Computed values

Compound & Symmetry & System & Theory & DFT (RPBE) adsorption energy for N* [eV] \\
\hline
Ba$_3$La$_{13}$Bi$_{12}$ & R3 & (10$\bar{1}$1) surface & RPBE & -2.01 \\